compound & symmetry & method & remark & net magnetic moment [μB/formula unit] \\
\hline
TiRb3F6 & #139 & PBE & - & 1.00 \\
Mn4Pt4CoFe3 & #25 & PBEsol & another spin order may be lower & 26.07 \\
AlFeF5 & #71 & PBE+D2 & other calculations of this phase find no net moment & 4.00 \\
Cu4CsSe3 & #123 & r2SCAN & - & 0.00 \\
Ra3FeO5 & Ibam & r2SCAN & - & 0.00 \\
Zr6CsSi6Te4Se2I & #63 & r2SCAN+rVV10 & - & 0.00 \\
NiCoNa2O4 & #164 & rSCAN & another spin order may be lower & 4.15 \\
Np2Fr2S5 & #64 & r2SCAN+rVV10 & - & 6.00 \\
Tl2Sr3O6 & Pbam & r2SCAN & - & 0.00 \\
NaCl3 & #7 & r2SCAN & - & 0.00 \\
Au4ThCs & #191 & r2SCAN & - & 0.00 \\
PaO(PO4) & C2/c & r2SCAN & - & 0.00 \\
Mn2Ca2N & #123 & PBE & - & 0.00 \\
Ni7Pt2FeMn & #8 & PBEsol & another spin order may be lower & 10.85 \\
TiLi3NaTeSe3 & #19 & r2SCAN+rVV10 & - & 0.00 \\
Pd5Cs12C10 & #148 & r2SCAN & - & 0.00 \\
ZrYLiO4 & #29 & r2SCAN & - & 0.00 \\
SnMn2Cr & #225 & LDA & doubtful & 0.02 \\
Ag3SeF2 & #71 & r2SCAN+rVV10 & - & 0.00 \\
La13K11N2S23 & #6 & r2SCAN & - & 0.00 \\
orthorhombic LaBO3 & - & HSE06 & - & 0.00 \\
GaCuTi2 & #123 & r2SCAN & the magnetic order is undecided & 1.79 \\
Ba3O6As & #36 & r2SCAN & - & 1.0 \\
In9C20F18 & #1 & r2SCAN+rVV10 & - & 0.00 \\